Pb2MgCdSn2Se6 in C2 was studied in DFT-PBEsol, where its unit-cell volume equals 610.8 Å³, its number of formula units Z equals 2 and its volume per atom equals 25.45 Å³.
Pt3Ni3GeSi2 in I-4m2 was studied in DFT-PBE, where its unit-cell volume (Z = 2) equals 266.1 Å³ and its volume per atom equals 14.78 Å³.
Within DFT-r2SCAN, the zirconium niobium telluride Zr<sub>4</sub>NbTe<sub>4</sub> in I4/m is found to have a unit-cell volume (18 atoms) of 448.4 Å³ and a volume per atom of 24.91 Å³.
Within DFT-r2SCAN, magnesium pyrosulfate (MgS<sub>2</sub>O<sub>7</sub>) in Cmcm is found to have a unit-cell volume (40 atoms) of 537.6 Å³.
Within DFT-r2SCAN, the barium silver fluoride Ba<sub>3</sub>AgF<sub>7</sub> in Cmcm is found to have a unit-cell volume of 779.7 Å³, a number of formula units Z of 4 and a volume per atom of 17.72 Å³.
Within DFT-PBEsol, lutetium niobate (LuNbO<sub>4</sub>) in P-4m2 is found to have a unit-cell volume of 66.33 Å³ and a number of atoms in the cell of 6.
PbMgTeO6 in P-31c was studied in DFT-r2SCAN, where its unit-cell volume (Z = 2) equals 212.2 Å³ and its volume per atom equals 11.79 Å³.
Ta<sub>2</sub>FeMo<sub>2</sub>Ni intermetallic in C2/m was studied in DFT-r2SCAN, where its unit-cell volume (12 atoms) equals 176.5 Å³.
V5Se4 in I4/m was studied in DFT-r2SCAN, where its unit-cell volume (Z = 2) equals 286.7 Å³.
Within DFT-HSE06, Au<sub>2</sub>Ga<sub>2</sub>SSe<sub>3</sub> in C2 is found to have a unit-cell volume of 381.6 Å³ and a number of formula units Z of 2.
FeRhAu<sub>2</sub> intermetallic in P4mm was studied in DFT-r2SCAN, where its unit-cell volume (Z = 1) equals 62.08 Å³.
Mn24Al5 in I-43m was studied in DFT-r2SCAN, where its unit-cell volume equals 784.7 Å³, its number of atoms in the cell equals 58 and its volume per atom equals 13.53 Å³.
Within DFT-r2SCAN, the yttrium ruthenium oxide Y<sub>2</sub>RuO<sub>5</sub> in P2<sub>1</sub>/c is found to have a unit-cell volume of 376.0 Å³ and a number of atoms in the cell of 32.
Mo<sub>4</sub>CrW<sub>5</sub>Co<sub>2</sub> intermetallic in C2/m was studied in DFT-HSE06, where its unit-cell volume equals 353.6 Å³, its number of formula units Z equals 2 and its volume per atom equals 14.73 Å³.
EuMnO3 in Pnma was studied in r²SCAN+rVV10, where its unit-cell volume (Z = 4) equals 222.6 Å³.
the scandium tungsten germanide ScW<sub>2</sub>Ge in P-1 was studied in DFT-r2SCAN, where its unit-cell volume equals 1401 Å³, its number of formula units Z equals 20 and its volume per atom equals 17.51 Å³.
the ytterbium palladium arsenide YbPdAs in P-62m was studied in MACE-MPA-0 (machine-learned potential), where its unit-cell volume (9 atoms) equals 173.0 Å³.
Mo<sub>3</sub>Ru intermetallic in Pm-3n was studied in DFT-r2SCAN, where its unit-cell volume (8 atoms) equals 121.8 Å³.
Within GFN1-xTB (tight binding), GeSi<sub>4</sub>C<sub>5</sub> in R3m (remark: doubtful: it relaxed to a cell whose proportions differ from the given one's by over 8%) is found to have a unit-cell volume (hexagonal axes) of 357.2 Å³ and a number of formula units Z of 3.
Within RPBE, the barium samarium indium telluride Ba<sub>2</sub>SmInTe<sub>5</sub> in Cmc2<sub>1</sub> is found to have a unit-cell volume of 1435 Å³ and a number of atoms in the cell of 36.
the yttrium gold oxide YAu<sub>3</sub>O<sub>6</sub> in I4<sub>1</sub>/a was studied in DFT-r2SCAN, where its unit-cell volume (Z = 8) equals 1084 Å³ and its volume per atom equals 13.55 Å³.
Within revPBE+D3, defect chalcopyrite cadmium indium telluride is found to have a unit-cell volume (14 atoms) of 476.0 Å³.
Cu<sub>2</sub>CdSiSSe<sub>3</sub> in Cm was studied in DFT-r2SCAN, where its unit-cell volume equals 344.2 Å³ and its number of formula units Z equals 2.
zinc telluride (ZnTe) in P6<sub>3</sub>mc was studied in DFT-PBE, where its unit-cell volume (8 atoms) equals 234.8 Å³ and its volume per atom equals 29.35 Å³.